Computed values

Pt2CuAu6 (C2/m); r²SCAN; states at the Fermi level per eV per atom of its element (Pt 5d) 0.60; states at the Fermi level per eV per atom of its element (Cu 3d) 0.091; states at the Fermi level per eV per atom of its element (Au 5d) 0.099
CaBrCl (P21/m); r²SCAN+rVV10; mean electron effective mass 0.91 m_e
Fr3BeH5 (I4/mcm); r²SCAN; energy above hull 10 meV/atom; density 5.47 g/cm³; formation energy with spin-orbit coupling -0.292 eV/atom
KNpTiO5 (C2/c); r²SCAN; nearest neighbours (Ti–O) 1.80 Å; nearest neighbours (Np–O) 2.08 Å; nearest neighbours (K–O) 2.63 Å
Sc6Bi5Te (C2/m); r²SCAN+rVV10; shear modulus 39 GPa; Young's modulus 99 GPa
YRuO4 (P21/c); r²SCAN; mean electron effective mass 1.00 m_e
LaNa2BiS4 (P-1), -3% uniaxial strain along [001]; r²SCAN; hole mass (harmonic mean over directions) 1.036 m_e; energy relative to the unstrained cell 4.810 meV/atom; uniaxial stress, positive in tension -2.139 GPa
Ba2Mg0.5Zn0.5TeO6 (Fm-3m), configurationally random alloy; r²SCAN; formation energy -2.37 eV/atom
Sc2AlIn (Fm-3m); HSE06; lowest optical phonon at the zone centre (negative if imaginary) 172.8 cm⁻¹
Sc4Ir2ZnGa (R-3m); r²SCAN; elastic constant (C11) 208 GPa; elastic constant (C12) 94.7 GPa; elastic constant (C13) 84.9 GPa; elastic constant (C33) 215 GPa; elastic constant (C44) 47.4 GPa; elastic constant (C14) -13.5 GPa
Ga2In2P3As (Cmm2), P1 order; HSE06; energy relative to the Cmm2 order 0.375 meV/atom
In2Al5GaTe4S4 (Cm), +3.6% biaxial strain in the (100) plane, other dimensions held; rVV10; energy relative to the unstrained cell 19.21 meV/atom; mean in-plane stress, positive in tension 2.831 GPa
zincblende GaSb; OFR2; formation energy -0.18 eV/atom; vs experiment: formation enthalpy = -41.8 kJ/mol (298 K)
Rb2NpCl6 (Fm-3m); r²SCAN+U; energy above hull 6 meV/atom; density 3.61 g/cm³
DyNi12B6 (R-3m); r²SCAN; mean Bader basin volume (Dy) 15.7 Å³; mean Bader basin volume (Ni) 10.4 Å³; mean Bader basin volume (B) 7.8 Å³
Cu2GeSe4 (I-42m); r²SCAN; absorption of a small sphere in water (400 to 700 nm) 12 μm²/μm³; absorption of a small sphere in water (700 to 1350 nm) 27 μm²/μm³